{"formula": "CaIr2Sb2", "sg": "P4/nmm", "xc": "r2SCAN meta-GGA", "width of hyperbolic range [eV]": 0.00, "mean interband ε2 from 800 to 2500 nm": 30}
{"formula": "Al3Ag", "sg": "P-1", "xc": "r2SCAN meta-GGA", "width of hyperbolic range [eV]": 0.00, "mean interband ε2 from 800 to 2500 nm": 67}
{"formula": "Ba2Cu", "sg": "I4/mmm", "xc": "r2SCAN+rVV10", "width of hyperbolic range [eV]": 0.00, "mean interband ε2 from 800 to 2500 nm": 24}
{"formula": "MoNb2Ti", "sg": "P4/mmm", "xc": "r2SCAN meta-GGA", "width of hyperbolic range [eV]": 0.00, "mean interband ε2 from 800 to 2500 nm": 46}